DFT results

Ga₈As₅Sb₃ (R3m) by PBEsol => lowest zone-centre optic mode frequency (negative when imaginary) 26.61 cm-1, average lattice thermal conductivity at 300 K 15.99 W/m-K, κL (⊥ c, 300 K) 17.82 W/m-K, c-axis component of the lattice thermal conductivity tensor at 300 K 12.32 W/m-K, average lattice thermal conductivity of the isotopically pure crystal at 300 K 16.26 W/m-K
zirconium palladium antimonide (Zr₂PdSb₃) (P4̄m2), -1.5% biaxial strain parallel to (001) by PBEsol => lowest zone-centre optic mode frequency (negative when imaginary) 68.97 cm-1
Ta₂WTi₂ intermetallic (I4mm) by PET-OMat-S (machine-learned potential) => lowest zone-centre optic mode frequency (negative when imaginary) 67.61 cm-1
PbSnSSe (P2/m), uniaxial [100] strain of -1.5% by r2SCAN => lowest zone-centre optic mode frequency (negative when imaginary) -85.03 cm-1
AuCu₅Sn₂ intermetallic (Amm2) by PBEsol => lowest zone-centre optic mode frequency (negative when imaginary) 60.19 cm-1
sodium thallium barium bromide (NaTlBa₂Br₆) (R3) by r2SCAN => lowest zone-centre optic mode frequency (negative when imaginary) 33.71 cm-1, mean clamped-ion dielectric constant 2.958, directionally averaged long-wavelength refractive index 1.720, Δn (ne − no) -0.021
VFe₂Cu intermetallic (I4̄m2), lattice parameters set to VCuPd₂ values by MACE-MPA-0 (machine-learned potential) => lowest zone-centre optic mode frequency (negative when imaginary) 103.0 cm-1
CdZn7S4Se4 (P3m1) by PET-OMat-S (machine-learned potential) => lowest zone-centre optic mode frequency (negative when imaginary) 25.60 cm-1, average lattice thermal conductivity at 300 K 5.459 W/m-K, κL (⊥ c, 300 K) 6.011 W/m-K, c-axis component of the lattice thermal conductivity tensor at 300 K 4.356 W/m-K, average lattice thermal conductivity of the isotopically pure crystal at 300 K 5.632 W/m-K
barium strontium cadmium arsenide (BaSrCdAs₂) (Cmc2₁) by HSEsol => lowest zone-centre optic mode frequency (negative when imaginary) 63.47 cm-1
Al₄As₃Sb (Pmm2) by PBEsol => lowest zone-centre optic mode frequency (negative when imaginary) 64.55 cm-1
InGa₂NAs₂ (Imm2), [100], [001] shear strain component = +3.38% by r2SCAN => lowest zone-centre optic mode frequency (negative when imaginary) 63.24 cm-1
tungsten molybdenum selenide (WMoSe₄) (Cm), pressurized to 2 GPa by GFN1-xTB (tight binding) (remark: doubtful: it relaxed to a cell whose proportions differ from the given one's by over 8%) => lowest zone-centre optic mode frequency (negative when imaginary) 88.87 cm-1
RbHgAlF6 (P312) by HISS+SOC => lowest zone-centre optic mode frequency (negative when imaginary) 48.33 cm-1
barium indium oxide (Ba₃In₄O₉) (R3̄) by MACE-MPA-0 (machine-learned potential) => lowest zone-centre optic mode frequency (negative when imaginary) -92.40 cm-1
TaAu₂ intermetallic (I4/mmm) by PBEsol => lowest zone-centre optic mode frequency (negative when imaginary) 118.3 cm-1
HfNb₃CN₃ (Amm2) by SevenNet-l3i5 (machine-learned potential) => lowest zone-centre optic mode frequency (negative when imaginary) 101.7 cm-1
palladium lead sulfide (PdPbS) (Pca2₁) by PET-OMat-S (machine-learned potential) => lowest zone-centre optic mode frequency (negative when imaginary) 46.41 cm-1
BaAgSeF (P4/nmm), +3% uniaxial strain along [100] by HSE06 => lowest zone-centre optic mode frequency (negative when imaginary) 45.69 cm-1
Sn₂Pb₃S₃Se₂ (R3̄m) by PBEsol => lowest zone-centre optic mode frequency (negative when imaginary) 34.59 cm-1
Ca5Se4Te (I4/m), -1% biaxial strain in the (001) plane by r2SCAN+D3(BJ)-ATM => lowest zone-centre optic mode frequency (negative when imaginary) 78.45 cm-1, mean clamped-ion dielectric constant 5.342, directionally averaged long-wavelength refractive index 2.311, Δn (ne − no) -0.008
L12 TaRh₃ (Pm3̄m), uniaxial [001] strain of +2.4% by PET-OMAD-S (machine-learned potential) => lowest zone-centre optic mode frequency (negative when imaginary) 123.0 cm-1
HfSSe (P3m1) by PET-OMat-S+D3(BJ) (machine-learned potential) => lowest zone-centre optic mode frequency (negative when imaginary) 22.80 cm-1
indium arsenide (Pa3̄) by WC => lowest zone-centre optic mode frequency (negative when imaginary) 42.44 cm-1
BaGa₂ intermetallic (I4₁/amd) by PBEsol => lowest zone-centre optic mode frequency (negative when imaginary) 56.51 cm-1
SrZrTeO6 (P312) by PBEsol => lowest zone-centre optic mode frequency (negative when imaginary) 84.76 cm-1, mean clamped-ion dielectric constant 3.725, directionally averaged long-wavelength refractive index 1.930, Δn (ne − no) -0.270
HF (Cmc21), at 1 GPa by LDA (remark: doubtful) => lowest zone-centre optic mode frequency (negative when imaginary) 29.77 cm-1
chlorotrifluoromethane (Cmc2₁), pressurized to 2 GPa by MACE-MPA-0+D3(BJ) (machine-learned potential) => lowest zone-centre optic mode frequency (negative when imaginary) 62.28 cm-1
PbHgTeSe (Cm) by PBEsol => lowest zone-centre optic mode frequency (negative when imaginary) 15.22 cm-1
zinc antimonide (ZnSb₂) (I4₁22), lattice parameters set to CdSb₂ values by HSE06 => lowest zone-centre optic mode frequency (negative when imaginary) 39.15 cm-1
ZrNbRe₂ intermetallic (P4/mmm) by HSEsol => lowest zone-centre optic mode frequency (negative when imaginary) 129.9 cm-1
beryllium zinc selenide (Be₂ZnSe₃) (Cc), under biaxial strain of +3.6% in the (001) plane, other dimensions fixed by r2SCAN => lowest zone-centre optic mode frequency (negative when imaginary) 78.67 cm-1, mean clamped-ion dielectric constant 5.833, directionally averaged long-wavelength refractive index 2.415
PdAu₂In intermetallic (P4/mmm) by HSE06 => lowest zone-centre optic mode frequency (negative when imaginary) 69.32 cm-1